We ran r2SCAN-L on Fe1 Ni3 (P63/mmc, No. 194) and found that its energy of formation is -0.07 eV/atom.